DFT results

* BaZnTe2O7 [Ama2], (010) slab, top layer Ba, then 2 O, from the bulk band edges: r2SCAN surface ionization energy 4.98 eV
* KScO2 [P63/mmc], (11-20) slab, film thickness 4.8 Å: PBEsol surface ionization energy 3.39 eV